Simulation summary

Hf3SeS (space group Cmcm) by PET-OMat-S (machine-learned potential) → conventional cell volume 434.7 Å³, number of atoms in the cell 20, volume per atom 21.74 Å³
AgPbF6 (space group P-1) by MACE-MPA-0 (machine-learned potential) → conventional cell volume (Z = 1) 136.3 Å³, volume per atom 17.03 Å³
Cu2MnAl Heusler alloy (space group Fm-3m) by RPBE → conventional cell volume (Z = 4) 215.8 Å³
BaTiBi$_2$ (space group Cmcm) by PET-OMAD-S (machine-learned potential) → conventional cell volume (16 atoms) 516.0 Å³, volume per atom 32.25 Å³